{"compound": "C22H32MnN12O10", "space_group": "P-1", "method": "r2SCAN+rVV10", "volume magnetization μ_0M [T]": 0.087}
{"compound": "V-Os compound VOs", "space_group": "Pm-3m", "method": "r2SCAN", "volume magnetization μ_0M [T]": 0.31, "Fermi-level spin polarization [%]": 65}
{"compound": "calcium nickel rhodium germanide (CaNiRhGe2)", "space_group": "I-4m2", "method": "r2SCAN", "volume magnetization μ_0M [T]": 0.049, "Fermi-level spin polarization [%]": 0.0}
{"compound": "yttrium cobalt silicide (Y2Co3Si5)", "space_group": "Ibam", "method": "r2SCAN", "volume magnetization μ_0M [T]": 0.048, "Fermi-level spin polarization [%]": -8}
{"compound": "vanadium chromium arsenide (VCr3As4)", "space_group": "P2/m", "method": "r2SCAN", "volume magnetization μ_0M [T]": 0.048, "Fermi-level spin polarization [%]": -65}
{"compound": "silver rhodium fluoride (AgRhF6)", "space_group": "P2_1/c", "method": "r2SCAN", "volume magnetization μ_0M [T]": 0.21}
{"compound": "FeV3S6", "space_group": "R-3", "method": "r2SCAN", "volume magnetization μ_0M [T]": 0.068, "Fermi-level spin polarization [%]": 100}
{"compound": "potassium sodium uranium oxide (K4NaU3O12)", "space_group": "Im-3m", "method": "r2SCAN", "volume magnetization μ_0M [T]": 0.036, "Fermi-level spin polarization [%]": -95}